Sr2Cu3O2Se2 (space group I4/mmm)
functional: HSE06
calculated smallest direct gap: 1.43 eV

Na3SbO3 (space group I-43m)
functional: r2SCAN
largest electro-optic tensor element rij: 0.46 pm/V
max. electro-optic FOM (n³r): 2.65 pm/V
maximum n³r/ε with ε along the applied field: 0.41 pm/V
refractive index n: 1.796

ZnTi4N2S (space group P-6m2)
functional: r2SCAN
3p-projected electron count per S site in the occupied bands: 4.6
normalized first moment of the occupied S 3p projected density of states about EF: -5.66 eV

AsPO4 (space group P2_1/m)
functional: r2SCAN+rVV10
∂Eg/∂p: -79.3 meV/GPa
calculated bandgap volume deformation potential αV: 2.85 eV
calculated derivative of the smallest direct gap with respect to ln V: 1.41 eV
inverse volume compressibility: 36.0 GPa

VNi2Te6 (space group C2/m), at 6 GPa
functional: BEEF-vdW
calculated band gap: 0.00 eV

HfNb3Mo2N6 (space group P3m1)
functional: PET-OMAD-S (machine-learned potential)
lowest optical-branch frequency at the BZ center (negative for an imaginary mode): 74.43 1/cm

SrAlSi5O2N7 (space group P1)
functional: r2SCAN
remark: signs depend on the cell's orientation
second-order non-linear optical coefficient d22: -1.32 pm/V
second-order non-linear optical coefficient d23: 1.19 pm/V
second-order non-linear optical coefficient d16: 1.00 pm/V
second-order non-linear optical coefficient d31: -0.91 pm/V
second-order non-linear optical coefficient d12: -0.80 pm/V
second-order non-linear optical coefficient d32: -0.77 pm/V

MoI3 (space group P6_3/mcm)
functional: HSE06
calculated smallest direct gap: 2.81 eV

Hf2Au3Cu (space group P4mm)
functional: AM05
remark: doubtful: it includes the strain energy of another functional's geometry
formation energy per atom: -0.48 eV/atom

Ti2NbSi (space group P42/n)
functional: PBEsol
atomic volume: 16.1 Å³ per atom

FeAlO3 (space group Pna2_1)
functional: r2SCAN+U and HSE06
stiffness coefficient c44: 92.7 GPa
stiffness coefficient c55: 75.3 GPa
stiffness coefficient c66: 110 GPa

Li2MgNiF6 (space group R3)
functional: r2SCAN+U
atomic volume: 10.0 Å³ per atom

Sr2NBr (space group R-3m), holes
functional: r2SCAN + SOC
remark: The holes are so heavy that they may hop rather than move in bands, which the calculation assumes
S at carrier concentration 1e+18 cm⁻³ and T = 300 K: 869 uV/K
S at carrier concentration 1e+19 cm⁻³ and T = 300 K: 671 uV/K
S at carrier concentration 1e+20 cm⁻³ and T = 300 K: 474 uV/K
S at carrier concentration 1e+21 cm⁻³ and T = 300 K: 282 uV/K

Hf2ZrGa3 (space group Cmmm), +2.25% biaxial strain in the (001) plane, other dimensions held
functional: HISS
calculated band gap: 0.00 eV

CdSnGe2Cl8 (space group P-1)
functional: r2SCAN+rVV10
electron m* at 9° relative to [1−10]: 0.39 m_e
electron m* at 14° relative to [111]: 1.1 m_e
electron m* at 9° relative to [11−1]: 1.6 m_e

amorphous Ge25As10Se65
functional: r2SCAN with HSE06's shift
remark: a learned potential made the glass
refractive index at a wavelength of 1550 nm: 2.500

Hf4NbC5 (space group I4/m)
functional: SevenNet-l3i5 (machine-learned potential)
stiffness matrix element C44: 152.2 GPa
Hill-averaged Poisson ratio: 0.224
polycrystalline longitudinal sound velocity: 6.423 km/s
transverse wave speed cT in a polycrystalline solid: 3.833 km/s
Debye temperature derived from elastic moduli: 547.2 K

SrSb2F12 (space group P-1), substitutional Cr impurity at the Sb site (CrSb)
functional: r2SCAN+rVV10 with HSE06 band edges
zero-phonon line energy E_ZPL for capture of a hole by the defect with charge -1: 4.05 eV
E_rel (h⁺ capture at q = -1): 1.22 eV
mean energy of the phonons coupled to hole capture by a centre of charge -1: 58 meV
lower bound on the Huang–Rhys factor S for hole capture in charge state -1: 21.2
classical activation energy for non-radiative capture of a hole by the defect with charge -1: 1.63 eV
luminescence band maximum for radiative capture of a hole by the defect with charge -1: 2.83 eV

cubic CsPbBr3(110)/Ba4Ta2O9(10-10) heterojunction
functional: r2SCAN+rVV10 with HSE06 band edges
Ev(CsPbBr3) - Ev(Ba4Ta2O9): 1.11 eV
Ec(CsPbBr3) - Ec(Ba4Ta2O9): -3.47 eV

GaSb (space group F-43m), interstitial Co diffusion, zinc-blende, singly positive, unpaired electrons: 2
functional: r2SCAN
remark: The search reached its limit of time before it had tried every likely hop, so a lower path is likelier than usual
migration barrier in all three dimensions: 0.43 eV

Sr3CaCl4F4 (space group P4mm)
functional: r2SCAN
calculated band gap: 6.30 eV

Hf2CAs (space group R3m)
functional: r2SCAN
5d-projected electron count per Hf site in the occupied bands: 2.9
2p-projected electron count per C site in the occupied bands: 3.4
normalized first moment of the occupied C 2p projected density of states about EF: -3.25 eV
4s-projected electron count per As site in the occupied bands: 1.5
normalized first moment of the occupied As 4s projected density of states about EF: -10.97 eV
4p-projected electron count per As site in the occupied bands: 3.8

Si–C glass (6 at.% Si and 94 at.% C, ρ = 2.103 g/cm³)
functional: r2SCAN+rVV10
remark: a learned potential made the glass
cell pressure: -3.8 GPa

ScMoC2 (space group P6_3/mmc)
functional: PBEsol
calculated band gap: 0.00 eV

K2Co(C2O4)2·6H2O (space group P2_1/c)
functional: r2SCAN+U+rVV10 shifted to the HSE06 gap
optical absorption edge at 1 μm⁻¹ (direct transitions only): 4.61 eV
calculated onset–gap separation (E_onset − E_gap): 0.12 eV
optical absorption edge at 10 μm⁻¹ (direct transitions only): 5.88 eV
α_dir(589 nm): 0.00 per μm
ideal PCE at 0.5 μm absorber thickness (direct transitions only): 0.0 %

WSi2N4/CdI2 heterobilayer
functional: r2SCAN+rVV10
adhesion energy: 13.8 meV/Å²
interlayer distance: 3.53 Å
interface dipole Δ: -0.0677 eV

RbEuAsS3 (space group P2_1/c)
functional: r2SCAN+rVV10
E(VB) − E(VB−1) in the spin channel of the valence-band maximum: 0.00 eV
absolute energy difference between the majority- and minority-spin VBMs: 2.00 eV

SrYAl4 (space group F-43m)
functional: r2SCAN
remark: metallic, and in good metals electrons carry most of the heat
Pugh's ductility index (B/G): 1.32
longitudinal wave velocity: 6.08 km/s
transverse elastic wave velocity vt: 3.73 km/s
average speed of sound: 4.12 km/s
θD: 440 K
minimum phonon thermal conductivity: 0.97 W/(m·K)

NbI2Cl5 (space group I4mm)
functional: r2SCAN+rVV10
atomic volume: 33.8 Å³ per atom

CdGaSbS (11-20) (space group R3m), top layer CdGaSbS, then CdGaSbS, from the bulk band edges
functional: r2SCAN+rVV10
surface ionization potential (IP): 4.87 eV

SrSn(IO3)6 (space group R-3)
functional: r2SCAN
atomic volume: 14.5 Å³ per atom

Ca5Ga6O14 (space group Cmc2_1), substitutional Mn impurity at the Ga site (MnGa), site 8b at 0.14 0.15 0.74, in the growth that favours it most
functional: r2SCAN with HSE06 band edges
formation energy E_f of the defect with charge +4 for a Fermi level at the top of the valence band: -2.32 eV
formation energy E_f of the defect with charge +2 for a Fermi level at the top of the valence band: -3.08 eV
formation energy E_f of the defect with charge +1 for a Fermi level at the top of the valence band: -1.49 eV
formation energy E_f of the defect with charge -1 for a Fermi level at the top of the valence band: 4.61 eV
formation energy E_f of the defect with charge -2 for a Fermi level at the top of the valence band: 10.07 eV